Pd3Ge4 (C2/m); MACE-MPA-0 (machine-learned potential); unit cell volume 249.5 Å³; number of formula units Z 2
Pt4Sn (I4/m); HSE12s; unit cell volume 159.4 Å³; number of formula units Z 2
Ni$_3$Pt$_2$Ge$_4$ (P3m1, #156); r²SCAN; unit cell volume 132.3 Å³; number of formula units Z 1
zircon-type ScPO$_4$ (I4$_1$/amd, #141); PBEsol; cell volume V (Z = 4) 250.9 Å³
ordered Ba$_{0.5}$Sr$_{0.5}$TiO$_3$ (Amm2, #38); PBEsol; unit cell volume (20 atoms) 244.9 Å³
ordered Cd$_{0.5}$Zn$_{0.5}$Te (P3m1, #156); Stillinger-Weber (force field); volume of the unit cell 372.2 Å³; number of atoms in the cell 12
Bi$_4$Cu$_3$Gd$_3$ (I$\bar{4}$3d, #220); PBE+U; conventional cell volume 974.4 Å³; number of atoms in the cell 40
InSc$_3$Hf$_5$ (Fmm2, #42); HSE06; unit cell volume 826.8 Å³; number of formula units Z 4